Computed values

Within PBEsol, PdNi$_2$Co [P4/mmm, no. 123] (on the lattice of CoPt2Pd) is found to have a M$_{orb}$ for the most magnetic atomic species of 0.105 μ_B. Ru$_2$CoSb [Fm$\bar{3}$m, no. 225] (+3% biaxial strain in the (111) plane, other dimensions held) was studied in PBEsol, where its M$_{orb}$ for the most magnetic atomic species equals 0.156 μ_B, its ΔE vs. the undeformed cell equals 38.48 meV per atom and its average in-plane stress (tensile positive) equals 13.61 GPa.